DFT results

crystal, space group, theory, remark, result
Ti15S16, Cm, r2SCAN meta-GGA, -, unit-cell volume 952.3 Å³; number of formula units Z 2; volume per atom 15.36 Å³
trigonal Ga1 In1 P2, "P3m1, No. 156", PW91, -, unit cell volume 94.76 Å³; number of atoms in the cell 4
trigonal Al1 Co2, "P-3m1, No. 164", r2SCAN meta-GGA, -, unit-cell volume (Z = 2) 68.76 Å³
hexagonal Ag4 Ge1 In1, "P-6m2, No. 187", PET-OMat-S (machine-learned potential), -, conventional cell volume 114.9 Å³; number of formula units Z 1; volume per atom 19.15 Å³
AuInSn, R3m, DFT (PBEsol), -, "unit cell volume (hexagonal axes, 9 atoms) 210.9 Å³"
cubic Co1 Hf1 Ni1 Sn1, "F-43m, No. 216", r2SCAN meta-GGA, -, volume of the conventional unit cell (Z = 4) 243.4 Å³
orthorhombic Al4 Ni1 Pt2 Rh1, "Cmmm, No. 65", r2SCAN meta-GGA, -, cell volume (Z = 2) 215.2 Å³
hexagonal Au1 Cl2 Rb1, "P6_3/mmc, No. 194", r²SCAN+rVV10, -, volume of the conventional unit cell (Z = 2) 329.3 Å³; volume per atom 41.16 Å³
orthorhombic Au1 Cs1 S3 U1, "Cmcm, No. 63", r²SCAN+rVV10, -, unit cell volume 648.5 Å³; number of atoms in the cell 24; volume per atom 27.02 Å³
cubic Ca1 Cu1, "Pm-3m, No. 221", r2SCAN meta-GGA, -, volume of the unit cell 44.07 Å³; number of formula units Z 1
Sc2SeTe2, R-3m, DFT-LDA, -, "volume of the unit cell (hexagonal axes, 15 atoms) 379.4 Å³"
rhombohedral I4 Mn1 Pb1, "R-3m, No. 166", PBE+D3(BJ), -, "volume of the unit cell (hexagonal axes, Z = 3) 657.8 Å³; volume per atom 36.54 Å³"
CaCl2, Pbca, r2SCAN meta-GGA, -, conventional cell volume 601.4 Å³; number of atoms in the cell 24; volume per atom 25.06 Å³
NaGdIrH6, F-43m, r2SCAN meta-GGA, -, cell volume (36 atoms) 361.8 Å³; volume per atom 10.05 Å³
rhombohedral Bi2 In2 Se3 Te3, "R3m, No. 160", rev-vdW-DF2, -, "conventional cell volume (hexagonal axes, 30 atoms) 902.6 Å³; volume per atom 30.09 Å³"
monoclinic Cl8 Cs1 Sn3, "Cm, No. 8", r²SCAN+rVV10, -, cell volume V (24 atoms) 799.2 Å³
trigonal Cd1 Mg1 Te2, "P-3m1, No. 164", r²SCAN-L, -, volume of the unit cell (12 atoms) 327.7 Å³
Ge2SiC, P-4m2, LAK, -, cell volume (4 atoms) 67.63 Å³; volume per atom 16.91 Å³
rhombohedral Mg1 O3 Sn2, "R-3, No. 148", r2SCAN meta-GGA, -, volume of the unit cell (hexagonal axes) 716.0 Å³; number of atoms in the cell 36; volume per atom 19.89 Å³
Cs2Cd6As5, R3m, r2SCAN meta-GGA, -, unit-cell volume (hexagonal axes) 1165 Å³; number of formula units Z 3
ThB2C, R-3m, r2SCAN meta-GGA, -, "volume of the conventional unit cell (hexagonal axes, 36 atoms) 446.4 Å³"
triclinic C1 O6 Zr2, "P-1, No. 2", r²SCAN+rVV10, -, volume of the conventional unit cell 890.6 Å³; number of atoms in the cell 72
orthorhombic Ir1 Mn2 Pd2, "Cmmm, No. 65", r2SCAN meta-GGA, -, conventional cell volume (Z = 4) 286.8 Å³
tetragonal As1 Ti1 Zr1, "I4/mmm, No. 139", MACE-MPA-0 (machine-learned potential), -, cell volume (Z = 4) 210.8 Å³
rhombohedral Ba1 S2 Tl2, "R-3m, No. 166", r²SCAN+rVV10, -, "unit-cell volume (hexagonal axes, Z = 3) 463.4 Å³"
Hf5WZn2, I4/mmm, DFT-LDA, doubtful: it relaxed to a cell whose proportions differ from the given one's by over 8%, unit-cell volume (Z = 2) 285.7 Å³
BaSr2Ti3O9, P-3m1, r2SCAN meta-GGA, -, cell volume 183.1 Å³; number of atoms in the cell 15
double perovskite Ba2CdTeO6, -, mBEEF, -, unit cell volume 597.0 Å³; number of formula units Z 4
HgIn2Se3, R3m, r²SCAN+rVV10, -, "conventional cell volume (hexagonal axes, Z = 3) 531.5 Å³"
Be2GeS4, I-4, r2SCAN meta-GGA, -, unit cell volume 244.9 Å³; number of formula units Z 2
orthorhombic Ag5 S4 Sb1, "Cmc2_1, No. 36", HSE06+D3, -, unit cell volume (40 atoms) 792.0 Å³
NaCl-type LaS, -, r²SCAN+rVV10, -, volume of the conventional unit cell 201.8 Å³; number of formula units Z 4